crystal; space group; case; theory; remark; result
RbCoGaF6; P-31c; -; DFT (PBEsol); -; average volume per atom 16 Å3/atom
Ba₅Sr; #8; -; r2SCAN meta-GGA; -; magnetisation μ_0M 0.004 T
YCd₂AsO₆; #146; -; SevenNet-0 (machine-learned potential); -; "G_H 61.59 GPa; VRH Young's modulus 161.1 GPa; elastic modulus C11 265.5 GPa; elastic modulus C12 127.1 GPa; elastic modulus C13 98.38 GPa; elastic modulus C33 148.0 GPa"
Ga₂TiO₅; #15; -; r2SCAN meta-GGA; -; "electron Fröhlich parameter α_e 3.61; polaron binding energy for electrons 268 meV; effective LO phonon energy ħω_LO 71 meV"
Sn4(C2O4)(PO4)2; P21/c; -; r2SCAN meta-GGA; -; "valence-band Fröhlich constant 5.52; effective LO phonon energy ħω_LO 38 meV"
KBa4Ti5O14F; P4/mmm; -; r2SCAN shifted to the HSE06 gap; -; "ordinary-ray index of refraction at a wavelength of 589 nm 2.41; refractive index n_c at 589 nm 2.27"
hexagonal CaTa₄O₁₁(101̄2) deposited on orthorhombic ScAlN₂(010) [wurtzite (10-10)]; -; -; r2SCAN+rVV10 with HSE06 band edges; -; "barrier height for holes going from CaTa₄O₁₁ to ScAlN₂ -1.46 eV; barrier height for electrons going from ScAlN₂ to CaTa₄O₁₁ -0.72 eV"
NpB₁₂; #225; -; r2SCAN meta-GGA; -; density of states at the Fermi energy including spin-orbit interaction 0.24 per eV per atom
FeWP₂; #194; -; DFT (PBEsol); -; ΔH_f -0.6 eV/atom
CdSiP₂ chalcopyrite; -; As_Si center, at the allowed chemical potentials that minimize its formation energy; r2SCAN with HSE06 band edges; -; "formation energy (charge +1, Fermi level at VBM) 0.10 eV; formation energy (charge 0, Fermi level at VBM) 1.56 eV; formation energy (charge -1, Fermi level at VBM) 3.41 eV"
TlMnBr₃; #62; -; r2SCAN+U+rVV10 shifted to the HSE06 gap; -; "photon energy at which the direct absorption coefficient reaches 1 μm⁻¹ 3.90 eV; calculated offset of the absorption onset above the band gap 0.58 eV; photon energy at which the direct absorption coefficient reaches 10 μm⁻¹ 4.63 eV; 589 nm absorption coefficient due to k-conserving transitions 0.00 per μm; theoretical maximum power conversion efficiency of a 0.5 μm thick solar cell from direct absorption 0.1 %"
La₃Bi₇; #65; -; r2SCAN+rVV10; -; g(E_F) 0.54 per eV per atom
BaZnIn₂Ge; #44; -; r2SCAN meta-GGA; -; "absorption cross section per unit volume of a small sphere in water from 400 to 700 nm 12 μm²/μm³; absorption cross section per unit volume of a small sphere in water from 700 to 1350 nm 5.0 μm²/μm³"
SrCo₂Ga; #166; -; r2SCAN + SOC; -; "Co orbital moment for magnetization along the c axis 0.063 μB; cobalt orbital moment m_orb for S ∥ a 0.066 μB"
MgInGa; #189; -; r2SCAN meta-GGA; -; "reflectivity for light of wavelength 450 nm 82 %; reflectivity for light of wavelength 550 nm 83 %; reflectivity for light of wavelength 633 nm 82 %; reflectivity for light of wavelength 650 nm 82 %"
BiSb₃S₄Te₂; #6; -; r2SCAN+D3(BJ); doubtful: the cell and its end members may not have kept one structure; E_mix (ref. Bi₂S₂Te and Sb₂S₂Te, both R3̄m) -9.203 meV/atom